| crystal | symmetry | theory | remark | result |
|---|---|---|---|---|
| ZrHfCa₂O₆ | #123 | MACE-MPA-0 (machine-learned potential) | - | unit cell volume 141.1 Å³; number of atoms in the cell 10 |
| NbW4 | I4/mmm | MS-B86bl | - | cell volume V (Z = 2) 161.3 Å³ |
| Ca₅Ge₃H | #140 | r2SCAN+D3(BJ) | - | conventional cell volume 846.7 Å³; number of formula units Z 4 |
| NiLu₂O₄ | #14 | r2SCAN+U | - | cell volume 657.4 Å³; number of formula units Z 8 |
| Au₃Ag₂Ca₂ | #12 | r²SCAN | - | unit cell volume 302.3 Å³; number of atoms in the cell 14 |
| AuLaTe₂ | #57 | r²SCAN | - | volume of the unit cell 478.9 Å³; number of formula units Z 4; volume per atom 29.93 Å³ |
| β-Ag₂Te | - | r2SCAN+rVV10 | - | unit-cell volume (12 atoms) 269.9 Å³ |
| Ca4PBr5 | P21/m | r2SCAN+rVV10 | - | unit cell volume 606.4 Å³; number of atoms in the cell 20 |
| In₂TaTi₃C₂ | #156 | r²SCAN | - | conventional cell volume 120.6 Å³; number of formula units Z 1; volume per atom 15.08 Å³ |
| rock-salt CaO | #225 | SevenNet-0 (machine-learned potential) | - | unit cell volume (8 atoms) 113.3 Å³; volume per atom 14.16 Å³ |
| MnLaSbTe | #129 | r2SCAN+rVV10 | - | volume of the unit cell (8 atoms) 267.4 Å³; volume per atom 33.42 Å³ |
| Ni₃K₄O₆ | #1 | r2SCAN+U | - | unit cell volume (Z = 1) 211.1 Å³; volume per atom 16.24 Å³ |
| Co₂TeO₆ | #150 | r2SCAN+U | - | volume of the conventional unit cell (Z = 3) 282.4 Å³ |
| HgMn₃S₄ | #25 | GGA-PBEsol | not the ground state | unit cell volume 177.1 Å³; number of atoms in the cell 8 |
| Cr₂MgLiO₇ | #1 | r2SCAN+U | - | cell volume 131.6 Å³; number of formula units Z 1 |
| Ge4Te2SeS | Cm | rev-vdW-DF2 | - | volume of the conventional unit cell 396.6 Å³; number of formula units Z 2 |